Simulation summary

Crystal  Symmetry  Method  Remark  ΔE<sub>f</sub> [eV/atom]
Mg5La2Y  I4/mmm  MS-PBEl  doubtful: it includes the strain energy of another functional's geometry  -0.08
LiGe<sub>3</sub>SbTe<sub>5</sub>  R3m, No. 160  r²SCAN  -  -0.21
Hf<sub>2</sub>Ti<sub>10</sub>Mo<sub>4</sub>N<sub>15</sub>  I4/mmm, No. 139  r²SCAN  -  -1.55
Ca<sub>3</sub>La<sub>6</sub>BC<sub>2</sub>Ge<sub>3</sub>  C2/m, No. 12  GGA-PBEsol  -  -0.27
Co<sub>3</sub>FeNi<sub>2</sub>  P3m1, No. 156  r²SCAN  doubtful: it includes the strain energy of another functional's geometry  0.01
Li2Pt  P6/mmm  r²SCAN  -  -0.56
K3ScSb2Se6  C2/m  r²SCAN+rVV10  -  -1.16
Cu2NiGeS4  C2  r²SCAN  -  -0.43
TiCuGe  P-62m, No. 189  r²SCAN  -  -0.46
LaCeAl2O6  R32  r²SCAN+U  -  -3.70
Rb5Pu3O12  P-62m  r²SCAN  -  -2.43
Sr<sub>2</sub>CaAsN  Imma, No. 74  r²SCAN+rVV10  -  -1.19
ZnAl<sub>2</sub>Se<sub>4</sub>  P-42m, No. 111  GGA-PBEsol  -  -0.79
CdHfRh4Zn2  P4/mmm  LDA  doubtful: it includes the strain energy of another functional's geometry  -0.55
YPtAsO  P4/nmm, No. 129  r²SCAN  -  -1.95
ilmenite-type ZnSnO<sub>3</sub>  -  GAM  -  -1.38